formula	symmetry	theory	remark	bulk modulus divided by modulus of rigidity	speed of sound (longitudinal) [km s⁻¹]	transverse elastic wave velocity vt [km s⁻¹]	vm [km s⁻¹]	Debye temperature TD [K]	κL,min [W/m·K]	experiment
Ag7Te	Fm-3m	r²SCAN	metallic, and in good metals electrons carry most of the heat	4.60	3.38	1.39	1.57	176	0.48	-
fluorite-type CoF₂	-	r²SCAN+U	-	2.80	6.27	3.09	3.46	474	1.5	CoF2 (rutile, P42/mnm): longitudinal speed of sound 5.916 km/s (298 K, isotropic Hill average from single-crystal elastic constants, ultrasonic pulse), transverse speed of sound 2.92 km/s (polycrystal), Debye temperature 422.5 K (298 K, from elastic constants, from Hill average sound velocities at room temperature, ultrasonic pulse)
inverse perovskite La₃SnN	-	r²SCAN+rVV10	metallic, and in good metals electrons carry most of the heat	1.67	4.47	2.58	2.86	286	0.60	-
YFeAl3	Pnma	r²SCAN	metallic, and in good metals electrons carry most of the heat	1.41	6.39	3.86	4.27	485	1.1	-
MnCoP	No. 62	r²SCAN	metallic, and in good metals electrons carry most of the heat	1.51	6.76	4.01	4.44	589	1.6	-
Pd5B	Cm	r²SCAN	metallic, and in good metals electrons carry most of the heat	3.61	4.70	2.11	2.38	297	0.87	-
CuNiCo₄Se₈	No. 216	r²SCAN	metallic, and in good metals electrons carry most of the heat	2.65	4.83	2.42	2.71	312	0.80	-
HfP2O7	Pa-3	r²SCAN	-	2.59	7.39	3.73	4.18	505	1.4	-
Tl-1212 TlSr₂CaCu₂O₇	-	r²SCAN	metallic, and in good metals electrons carry most of the heat	1.94	5.77	3.19	3.56	450	1.2	-
Mg₂RhGa	No. 194	r²SCAN	metallic, and in good metals electrons carry most of the heat	2.43	5.12	2.64	2.95	339	0.86	-
Hf₂TiNi₃PdAs₄	No. 6	r²SCAN	metallic, and in good metals electrons carry most of the heat	2.18	5.00	2.67	2.98	353	0.91	-
Sc₂Se₃	No. 11	r²SCAN+rVV10	-	1.73	4.37	2.50	2.77	285	0.62	-
La4Ir2Cu	C2/m	r²SCAN	metallic, and in good metals electrons carry most of the heat	3.01	2.99	1.43	1.61	156	0.35	-
vacancy-ordered double perovskite Cs2SnCl6	Fm-3m	r²SCAN+rVV10	-	1.81	2.72	1.53	1.70	163	0.33	-
TaWSe₄	No. 187	r²SCAN+rVV10	metallic, and in good metals electrons carry most of the heat	1.71	3.15	1.81	2.01	215	0.49	-
Pd₃RhTe₆	No. 146	r²SCAN	metallic, and in good metals electrons carry most of the heat	4.47	3.68	1.53	1.73	177	0.44	-
K₂MnCl₂F₂	No. 139	r²SCAN+U	-	1.87	4.53	2.53	2.82	306	0.71	-
Sc₆SbSe₅	No. 12	r²SCAN	metallic, and in good metals electrons carry most of the heat	1.87	5.28	2.95	3.28	353	0.81	-
ScNi₄P₂	No. 136	r²SCAN	metallic, and in good metals electrons carry most of the heat	2.40	6.69	3.46	3.87	503	1.4	-
rock-salt LaAs	No. 225	r²SCAN+rVV10	-	1.60	4.68	2.73	3.03	292	0.59	-
CaTi₂Rh₃	No. 123	r²SCAN	metallic, and in good metals electrons carry most of the heat	2.48	5.21	2.67	2.99	349	0.90	-
BAsO₃	No. 2	r²SCAN+rVV10	-	1.50	3.75	2.22	2.46	317	0.85	-
Cu₂HgSnTe₂Se₂	No. 42	r²SCAN+rVV10	-	2.85	3.54	1.73	1.94	193	0.43	-
La(CN₂)F	No. 63	r²SCAN	-	2.53	5.69	2.89	3.24	408	1.1	-